* CuGa2Zr2 [P4/mbm, tetragonal]: r2SCAN ρ × λ (worst axis) 38.0 ×10⁻¹⁶ Ω m²
* AsPd5Y [P4/mmm, tetragonal]: r2SCAN ρ × λ (worst axis) 27.7 ×10⁻¹⁶ Ω m²